C2H8CaO6P2 (space group #15) was studied in r2SCAN+rVV10, where its effective mass of electrons equals 0.59 m0. Within r2SCAN, K2ZnSnTe4 (space group #121) is found to have an effective mass of electrons of 0.32 m0. Within r2SCAN+rVV10, Ba2AtBrF2 (space group P4mm) is found to have an effective mass of electrons of 0.51 m0. Within mBJ, CsNaHgS2 (space group #119) is found to have an effective mass of electrons of 0.35 m0. Within HISS, C6Al2Cl10N2S4 (space group P-1) (at 1.5 GPa) (remark: doubtful) is found to have an effective mass of electrons of 2.34 m0. Within r2SCAN+rVV10, C9H18AgClN6S3 (space group #161) is found to have an effective mass of electrons of 7.40 m0. Within r2SCAN, Ag6OF4 (space group Cc) is found to have an effective mass of electrons of 0.73 m0. CaSiPAs (space group #24) was studied in r2SCAN (remark: doubtful), where its effective mass of electrons equals 0.50 m0. Within r2SCAN+rVV10, RbCmSe4 (space group #125) is found to have an effective mass of electrons of 0.53 m0. Within WC, SnHgZn2S4 (space group #121) (-2% equibiaxial strain in (001)) is found to have an effective mass of electrons of 0.36 m0. Within WC, CsKTe (space group F-43m) is found to have an effective mass of electrons of 0.32 m0. Within r2SCAN, CsHgBrCl2 (space group #11) is found to have an effective mass of electrons of 0.57 m0. Within TASK, Ge4S2SeTe (space group Cm) is found to have an effective mass of electrons of 0.16 m0. ilmenite-type sodium metabismuthate was studied in r2SCAN, where its effective mass of electrons equals 0.41 m0. Within r2SCAN+rVV10, Rb3LuP2 (space group Ibam) is found to have an effective mass of electrons of 0.40 m0. Within PBEsol, Cs4K2Rb2SeS3 (space group Fmm2) is found to have an effective mass of electrons of 0.34 m0. Na3AgAu2C6 (space group #12) was studied in r2SCAN, where its effective mass of electrons equals 0.30 m0. Within r2SCAN, Ag2ZnAlF7 (space group Imma) is found to have an effective mass of electrons of 0.54 m0. Within r2SCAN+U, KMgUCl6 (space group #163) is found to have an effective mass of electrons of 11.00 m0. Within r2SCAN+rVV10, CsNaHgSe2 (space group Cmme) is found to have an effective mass of electrons of 0.39 m0. Within r2SCAN+rVV10, Tl3Bi2PuS6 (space group #12) is found to have an effective mass of electrons of 0.36 m0. scandium orthoarsenate (space group #13) was studied in vdW-DF3-opt1, where its effective mass of electrons equals 0.85 m0. Within r2SCAN+U, Mg2SnVO6 (space group P1) is found to have an effective mass of electrons of 2.20 m0. Within r2SCAN, BaBPO5 (space group P3121) is found to have an effective mass of electrons of 0.50 m0.